| formula | space group | method | result |
|---|---|---|---|
| Sc4NS2 | Cmmm, No. 65 | r2SCAN | shortest Sc–N bond length 2.22 angstrom; shortest Sc–S bond length 2.50 angstrom |
| Fe12B5Si | Immm, No. 71 | PBEsol+DMFT | maximum dynamically screened moment of a d shell in the paramagnetic state 1.261 μB; largest instantaneous d-shell magnetic moment 2.112 μB |
| BaSr6Au3 | P21/m, No. 11 | r2SCAN | formation energy per atom -0.47 eV/atom |
| F-43m LiAlGe(110) on Fd-3m Ge(110) | - | r²SCAN+rVV10 with HSE06 band edges | valence-band offset (film minus the substrate) 0.167 eV; conduction-band offset (film minus the substrate) -0.179 eV |